Simulation summary

BaAuP in P63/mmc by r2SCAN+rVV10 → electrons per atom (filled shells, Ba 5p) 6.0, band centre from the Fermi level (filled shells, Ba 5p) -13.90 eV, electrons per atom (filled shells, Au 5d) 9.7, band centre from the Fermi level (filled shells, Au 5d) -5.24 eV, electrons per atom (filled shells, P 3p) 4.5, band centre from the Fermi level (filled shells, P 3p) -3.13 eV
Rb2PbSbH in P21/m by r2SCAN+rVV10 → mean Bader basin volume (Rb) 31.9 Å³, mean Bader basin volume (Pb) 40.2 Å³, mean Bader basin volume (Sb) 50.8 Å³, mean Bader basin volume (H) 22.7 Å³